{"compound": "C₉H₉Br₂CuN₂", "space_group": "C2/m", "method": "r2SCAN+rVV10", "d_NN(H–C) [Å]": 1.08, "d_NN(N–C) [Å]": 1.31, "d_NN(Cu–Br) [Å]": 2.44}
{"compound": "Sr2Ca6Pt", "space_group": "Fm-3m", "method": "r2SCAN meta-GGA", "d_NN(Ca–Pt) [Å]": 2.82, "d_NN(Sr–Ca) [Å]": 4.05}
{"compound": "Ta6NiRh5", "space_group": "Immm", "method": "r2SCAN meta-GGA", "d_NN(Ta–Rh) [Å]": 2.72, "d_NN(Ta–Ni) [Å]": 2.75}
{"compound": "ZnPtNiMn", "space_group": "I-4m2", "method": "r2SCAN meta-GGA", "d_NN(Mn–Ni) [Å]": 2.62, "d_NN(Mn–Pt) [Å]": 2.62, "d_NN(Ni–Zn) [Å]": 2.62}
{"compound": "ReSc₂B₆", "space_group": "Pbam", "method": "r2SCAN meta-GGA", "NN B–B separation [Å]": 1.73, "d_NN(Re–B) [Å]": 2.29, "d_NN(Sc–B) [Å]": 2.49}
{"compound": "Cu(NO3)2", "space_group": "P-1", "method": "r2SCAN+U+rVV10", "d_NN(N–O) [Å]": 1.22, "d_NN(Cu–O) [Å]": 1.98}
{"compound": "Mg4Pt5Zn", "space_group": "P4/mmm", "method": "r2SCAN meta-GGA", "d_NN(Pt–Zn) [Å]": 2.64, "d_NN(Mg–Pt) [Å]": 2.73}
{"compound": "ordered Ge₀.₅Si₀.₅O₂", "space_group": "P3₁21", "method": "r2SCAN meta-GGA", "d_NN(Si–O) [Å]": 1.62, "d_NN(Ge–O) [Å]": 1.73}
{"compound": "Ta₂CuTe₄", "space_group": "Pm", "method": "r2SCAN meta-GGA", "d_NN(Cu–Te) [Å]": 2.58, "d_NN(Ta–Te) [Å]": 2.73}
{"compound": "La2Pd4SnP3", "space_group": "P-4m2", "method": "r2SCAN meta-GGA", "d_NN(Pd–P) [Å]": 2.38, "d_NN(Pd–Sn) [Å]": 2.65, "d_NN(La–P) [Å]": 3.19}
{"compound": "IrRu₂Cr", "space_group": "Pnma", "method": "r2SCAN meta-GGA", "d_NN(Ru–Ir) [Å]": 2.63, "d_NN(Cr–Ru) [Å]": 2.64}
{"compound": "Rb2Li3GaS4", "space_group": "Ibam", "method": "r2SCAN meta-GGA", "d_NN(Ga–S) [Å]": 2.30, "d_NN(Li–S) [Å]": 2.43, "d_NN(Rb–S) [Å]": 3.48}